Computed values

AsPdTb (space group Pnma, #62), p-type carriers
functional: r²SCAN with spin–orbit coupling
remark: The undoped crystal's own electrons and holes change the coefficient by 10 μV/K or more up to 10¹⁹ per cm³ at 300 K, up to 10²⁰ at 600 K and up to 10²⁰ at 900 K, and the second set's often at heavier doping and lower temperature too. Those values, of which some even have their sign reversed, hang on the overlap, and on giving electrons and holes the same relaxation time. r2SCAN can close a real gap. In the DFT code and without spin-orbit coupling, HSE06 gives these bands no gap
max. power factor/τ (T = 300 K): 4.9 ×10¹⁰ W/(m K² s)
max. power factor/τ (T = 600 K): 6.7 ×10¹⁰ W/(m K² s)
max. power factor/τ (T = 900 K): 11 ×10¹⁰ W/(m K² s)

Tl₂Te₃ (dithallium tritelluride) (space group C2/c, #15), p-type carriers
functional: HSE06 with spin–orbit coupling
max. power factor/τ (T = 300 K): 17 ×10¹⁰ W/(m K² s)
max. power factor/τ (T = 600 K): 34 ×10¹⁰ W/(m K² s)
max. power factor/τ (T = 900 K): 45 ×10¹⁰ W/(m K² s)

Cs2AgNbS4 (space group Fddd), holes
functional: r²SCAN with spin–orbit coupling
max. power factor/τ (T = 300 K): 16 ×10¹⁰ W/(m K² s)
max. power factor/τ (T = 600 K): 27 ×10¹⁰ W/(m K² s)
max. power factor/τ (T = 900 K): 35 ×10¹⁰ W/(m K² s)

GeTe₂ (germanium ditelluride) (space group I4̄2d, #122), p-type carriers
functional: HSE06 with spin–orbit coupling
max. power factor/τ (T = 300 K): 5.9 ×10¹⁰ W/(m K² s)
max. power factor/τ (T = 600 K): 20 ×10¹⁰ W/(m K² s)
max. power factor/τ (T = 900 K): 36 ×10¹⁰ W/(m K² s)

As₂F₁₂Pd (space group P1̄, #2), p-type carriers
functional: HSE06 with spin–orbit coupling
remark: The holes are so heavy that they may hop rather than move in bands, which the calculation assumes
max. power factor/τ (T = 300 K): 3.2 ×10¹⁰ W/(m K² s)
max. power factor/τ (T = 600 K): 2.0 ×10¹⁰ W/(m K² s)
max. power factor/τ (T = 900 K): 1.4 ×10¹⁰ W/(m K² s)

β-Li2TiO3 (space group C2/c), electrons
functional: HSE06 with spin–orbit coupling
max. power factor/τ (T = 300 K): 14 ×10¹⁰ W/(m K² s)
max. power factor/τ (T = 900 K): 29 ×10¹⁰ W/(m K² s)

SrTeO₄ (strontium tellurate) (space group Pbcn, #60), conduction-band electrons
functional: r²SCAN with spin–orbit coupling
max. power factor/τ (T = 300 K): 3.0 ×10¹⁰ W/(m K² s)
max. power factor/τ (T = 600 K): 8.2 ×10¹⁰ W/(m K² s)
max. power factor/τ (T = 900 K): 14 ×10¹⁰ W/(m K² s)

Be2TeSe (space group P-4m2), electrons
functional: r²SCAN with spin–orbit coupling
max. power factor/τ (T = 300 K): 4.9 ×10¹⁰ W/(m K² s)
max. power factor/τ (T = 600 K): 18 ×10¹⁰ W/(m K² s)
max. power factor/τ (T = 900 K): 38 ×10¹⁰ W/(m K² s)

ordered CdTe₀.₂₅Se₀.₅S₀.₂₅ (space group I4̄2m, #121), p-type carriers
functional: r²SCAN with spin–orbit coupling
remark: The undoped crystal's own electrons and holes change the coefficient by 10 μV/K or more up to 10¹⁸ per cm³ at 900 K, and the second set's often at heavier doping and lower temperature too. Those values hang on the gap, and on giving electrons and holes the same relaxation time. r2SCAN usually makes a gap too narrow. HSE06 gives these bands a gap of 1.43 eV
max. power factor/τ (T = 300 K): 6.7 ×10¹⁰ W/(m K² s)
max. power factor/τ (T = 600 K): 21 ×10¹⁰ W/(m K² s)
max. power factor/τ (T = 900 K): 38 ×10¹⁰ W/(m K² s)

double perovskite CaO₆Sr₂U, p-type carriers
functional: r²SCAN with spin–orbit coupling
max. power factor/τ (T = 300 K): 9.2 ×10¹⁰ W/(m K² s)
max. power factor/τ (T = 600 K): 11 ×10¹⁰ W/(m K² s)
max. power factor/τ (T = 900 K): 11 ×10¹⁰ W/(m K² s)

AuBaLaSSe₂ (space group Cmcm, #63), conduction-band electrons
functional: HSE06 with spin–orbit coupling
max. power factor/τ (T = 300 K): 5.0 ×10¹⁰ W/(m K² s)
max. power factor/τ (T = 600 K): 15 ×10¹⁰ W/(m K² s)
max. power factor/τ (T = 900 K): 28 ×10¹⁰ W/(m K² s)

β-tin selenide, p-type carriers
functional: r²SCAN with spin–orbit coupling
remark: The undoped crystal's own electrons and holes change the coefficient by 10 μV/K or more up to 10¹⁸ per cm³ at 600 K and up to 10¹⁹ at 900 K, and the second set's often at heavier doping and lower temperature too. Those values hang on the gap, and on giving electrons and holes the same relaxation time. r2SCAN usually makes a gap too narrow. HSE06 gives these bands a gap of 0.45 eV
(S²σ/τ)_max at T = 300 K subject to abs(S) ≥ 100 μV/K: 10 ×10¹⁰ W/(m K² s)

Mg₂N₆Ta₂Ti (space group C2/m, #12), p-type carriers
functional: HSE06 with spin–orbit coupling
max. power factor/τ (T = 300 K): 19 ×10¹⁰ W/(m K² s)
max. power factor/τ (T = 600 K): 52 ×10¹⁰ W/(m K² s)
max. power factor/τ (T = 900 K): 85 ×10¹⁰ W/(m K² s)

GeIn₂S₄ (space group Pnma, #62), p-type carriers
functional: HSE06 with spin–orbit coupling
max. power factor/τ (T = 300 K): 6.0 ×10¹⁰ W/(m K² s)
max. power factor/τ (T = 600 K): 14 ×10¹⁰ W/(m K² s)
max. power factor/τ (T = 900 K): 19 ×10¹⁰ W/(m K² s)

Bi₂CaO₆ (space group P4₂/mnm, #136), conduction-band electrons
functional: HSE06 with spin–orbit coupling
max. power factor/τ (T = 300 K): 2.1 ×10¹⁰ W/(m K² s)
max. power factor/τ (T = 600 K): 5.8 ×10¹⁰ W/(m K² s)
max. power factor/τ (T = 900 K): 11 ×10¹⁰ W/(m K² s)

SrTe₂ (space group I4/mcm, #140), conduction-band electrons
functional: HSE06 with spin–orbit coupling
max. power factor/τ (T = 300 K): 45 ×10¹⁰ W/(m K² s)
max. power factor/τ (T = 600 K): 120 ×10¹⁰ W/(m K² s)
max. power factor/τ (T = 900 K): 160 ×10¹⁰ W/(m K² s)